Computed values

Q: What does GGA-PBEsol give for Al3Ir in Pm-3n, No. 223?
A: The electron-phonon-coupling-weighted log-average phonon energy is 19.6 meV and the λ_ep⟨(ħω)²⟩ is 140 meV².

Q: What does GGA-PBEsol give for epsilon-NiIn in P6/mmm?
A: The electron-phonon-coupling-weighted log-average phonon energy is 15.2 meV and the λ_ep⟨(ħω)²⟩ is 56 meV².

Task: estimate the r2SCAN meta-GGA result for D022-Ga3Ti.
Answer: electron-phonon-coupling-weighted log-average phonon energy 18.8 meV and λ_ep⟨(ħω)²⟩ with the r²SCAN functional 110 meV²

Task: estimate the GGA-PBEsol result for B2Hf2Mo in Cmmm, No. 65.
Answer: electron-phonon-coupling-weighted log-average phonon energy 21.4 meV, defect-free London length λ_L 40 nm, clean-limit coherence length 1103 nm and λ_ep⟨(ħω)²⟩ 375 meV²

Task: estimate the GGA-PBEsol result for La6ScTl in Fm-3m, No. 225.
Answer: electron-phonon-coupling-weighted log-average phonon energy 7.0 meV, defect-free London length λ_L 81 nm, clean-limit coherence length 71 nm, Fermi-surface variation of the superconducting energy gap Δ 20 % and λ_ep⟨(ħω)²⟩ 56 meV²

Q: What does GGA-PBEsol give for AcCuO3 in Pm-3m, No. 221?
A: The electron-phonon-coupling-weighted log-average phonon energy is 38.2 meV and the λ_ep⟨(ħω)²⟩ is 527 meV².

Q: What does r2SCAN meta-GGA give for BBeZr in Pmma, No. 51?
A: The electron-phonon-coupling-weighted log-average phonon energy is 34.6 meV and the λ_ep⟨(ħω)²⟩ with the r²SCAN functional is 685 meV².

Task: estimate the GGA-PBEsol result for LaPdTl in P-62m, No. 189.
Answer: electron-phonon-coupling-weighted log-average phonon energy 8.8 meV, defect-free London length λ_L 80 nm, clean-limit coherence length 142 nm, Fermi-surface variation of the superconducting energy gap Δ 20 % and λ_ep⟨(ħω)²⟩ 69 meV²

Task: estimate the GGA-PBEsol result for GaLa3O in Pm-3m, No. 221.
Answer: electron-phonon-coupling-weighted log-average phonon energy 11.5 meV, defect-free London length λ_L 55 nm, clean-limit coherence length 3524 nm, λ_ep⟨(ħω)²⟩ 99 meV² and J_d (clean limit) 1 MA/cm²

Task: estimate the GGA-PBEsol result for NaPb6Sn in P4/mmm, No. 123.
Answer: electron-phonon-coupling-weighted log-average phonon energy 5.8 meV, defect-free London length λ_L 51 nm, clean-limit coherence length 164 nm, Fermi-surface variation of the superconducting energy gap Δ 28 % and λ_ep⟨(ħω)²⟩ 41 meV²

Q: What does GGA-PBEsol give for LuSi (lutetium monosilicide) in Cmcm, No. 63?
A: The electron-phonon-coupling-weighted log-average phonon energy is 19.2 meV and the λ_ep⟨(ħω)²⟩ is 172 meV².

Task: estimate the GGA-PBEsol result for La3Sc in Pm-3m, No. 221.
Answer: electron-phonon-coupling-weighted log-average phonon energy 7.8 meV, defect-free London length λ_L 63 nm, clean-limit coherence length 52 nm, Fermi-surface variation of the superconducting energy gap Δ 26 % and λ_ep⟨(ħω)²⟩ 82 meV²

Task: estimate the GGA-PBEsol result for CNTi2 in R-3m, No. 166.
Answer: electron-phonon-coupling-weighted log-average phonon energy 44.8 meV, defect-free London length λ_L 38 nm, clean-limit coherence length 495 nm, Fermi-surface variation of the superconducting energy gap Δ 56 % and λ_ep⟨(ħω)²⟩ 1196 meV²